Simulation summary

Calculations on amorphous Zr0.9Hf0.1O2 on Si with dielectric-dependent PBE0 (remark: a learned potential made the glass; this method failed its lab check) yield a theoretical gate dielectric bandgap of 5.576 eV. With GGA-PBEsol, we obtain for Ti$_8$CoIr (No. 83) (1:1 superlattice) a mean atomic volume of 15.1 A^3/atom. With HSE, we obtain for Li$_4$Ge$_3$SiO$_{10}$ (No. 1) a theoretical band-gap energy of 5.79 eV. Calculations on In5AlAs2P4 (P1) (+0.5% biaxial strain in the (010) plane) with GGA-PBEsol yield a mean atomic volume of 25.4 A^3/atom. Calculations on Dy vacancy in DyPtSb (F-43m) (in the growth that favours it most) with r²SCAN with HSE06 band edges yield a formation energy E$_f$ of the defect with charge 0 for a Fermi level at the top of the valence band of 2.21 eV, a formation energy E$_f$ of the defect with charge -1 for a Fermi level at the top of the valence band of 2.23 eV, a formation energy E$_f$ of the defect with charge -2 for a Fermi level at the top of the valence band of 2.27 eV and a formation energy E$_f$ of the defect with charge -3 for a Fermi level at the top of the valence band of 2.37 eV. Calculations on Ag$_2$BeSnS$_4$ (103) (No. 121) (top layer Ag, then S, from the bulk band edges) with r²SCAN yield a CBM depth below vacuum of 4.80 eV. With TASK, we obtain for Hg$_2$Be$_4$S$_3$Se$_3$ (No. 156) a theoretical minimum vertical band gap of 1.917 eV. Calculations on VRhGe (No. 62) with r²SCAN yield an elastic tensor component C$_{44}$ of 85.7 GPa, an elastic tensor component C$_{55}$ of 69.8 GPa and an elastic tensor component C$_{66}$ of 98.2 GPa. Calculations on bcc Nb (110) on top of α-SrTa$_2$O$_6$ (100) with r²SCAN+rVV10 yield a minimum atom–atom distance between film and substrate of 2.06 Å and an interface dipole (ID) of 1.41 eV. With r²SCAN+rVV10 shifted to the HSE06 gap, we obtain for Ag$_3$NbSe$_4$ (No. 215) a long-wavelength refractive index of 2.50, a high-frequency dielectric constant of 6.26, a real part of the complex refractive index at 589 nm of 2.77, an optical absorption edge at 1 μm⁻¹ (direct transitions only) of 2.65 eV, a theoretical absorption onset energy minus bandgap of 0.47 eV and an optical absorption edge at 10 μm⁻¹ (direct transitions only) of 2.82 eV. Calculations on Cu$_4$AgSn (No. 216) with r²SCAN yield a bulk elastic modulus of 124 GPa. Calculations on In$_5$Ni (No. 123) with r²SCAN yield an E$_f$ of 0.00 eV per atom. With r²SCAN+rVV10 with HSE06 band edges, we obtain for the hexagonal MoN (10-10)/zinc-blende BeTe (100) interface (remark: this method failed a lab check: a barrier's change between two metals on one substrate) an electron barrier height of 1.79 eV and a hole barrier height of 0.591 eV. Calculations on Mg$_2$MnHfO$_6$ (No. 146) (evaluated at temperature T = 600 K) with r²SCAN+U yield a third-order anharmonic force in classically sampled thermal configurations as a percent of the harmonic force of 20, a percentage contribution of four-phonon processes to the scattering of heat-carrying phonons of 6 and a percentage contribution of tunneling to thermal conductivity of 12. Calculations on La$_2$NiAgC (No. 123) with r²SCAN yield a plasma frequency of 4.14 eV, an rms band velocity at the Fermi level of 4.10 ×10⁵ m/s, an electrical resistivity times electron MFP of 12.6 ×10⁻¹⁶ Ω m², a lowest Drude plasma frequency of 3.45 eV, a maximum Drude plasma frequency of 5.26 eV and a ρλ along the most favorable axis of 7.88 ×10⁻¹⁶ Ω m². Calculations on CoRhTe$_4$ (No. 10) with r²SCAN+rVV10 yield a wavelength of the reflectance dip of 680 nm and a dip reflectance of 50 %. Calculations on Cs2PtCl3F (Amm2) with r²SCAN+rVV10 yield a formation energy relative to the convex hull of 54 meV per atom, a cohesive energy of 3.61 eV per atom, a crystal density of 4.44 g cm⁻³ and a ΔE$_f$ with SOC of -1.816 eV per atom. With HSE, we obtain for Ba2Ni3F10 (C2/m) a theoretical smallest valence-to-conduction band separation at the same k-point of 6.18 eV. With r²SCAN+rVV10, we obtain for amorphous Ge-Se-Te (28 at.% Se and 25 at.% Te, balance Ge) (remark: a learned potential made the glass; this method failed its lab check; its conductivities tend to be low) a κ$_{AF}$ at room temperature of 0.182 W m⁻¹ K⁻¹ and a thermal diffusivity D at room temperature of 0.129 mm²/s. Calculations on Mo$_2$CrNiN (No. 123) with DFT-LDA yield a density of states within about 0.2 eV of the Fermi energy of 1.054 states/eV per atom. Calculations on the gallium self-interstitial in chalcopyrite AgGaSe$_2$ (in the growth limit that most favours this defect) with r²SCAN with HSE06 band edges (remark: further charges may be stable) yield a formation energy E$_f$ of the defect with charge +2 for a Fermi level at the top of the valence band of 1.15 eV, a formation energy E$_f$ of the defect with charge +1 for a Fermi level at the top of the valence band of 1.52 eV and a formation energy E$_f$ of the defect with charge 0 for a Fermi level at the top of the valence band of 2.91 eV. Calculations on CaMgAl3 (I-4m2) with r²SCAN (remark: metallic, and in good metals electrons carry most of the heat) yield a Pugh ratio (K/G) of 1.33, a v$_l$ of 7.09 km/s, a transverse speed of sound of 4.34 km/s, an average speed of sound of 4.79 km/s, a θ$_D$ of 507 K and a theoretical minimum κ$_L$ of 1.1 W m⁻¹ K⁻¹. With HSE, we obtain for La$_2$S$_3$ (010) (No. 12) (18.9 Å thin film) an average nearest-neighbor distance of 2.808 Å, a slab thickness d between the centres of the outermost atoms of 16.67 Å and a minimum atomic pair distance r$_{min}$ of 2.727 Å. With r²SCAN+U, we obtain for CoP2O7 (P21) an average Bader charge of Co of 1.91 e, an average Bader charge of P of 3.89 e and an average Bader charge of O of -1.38 e.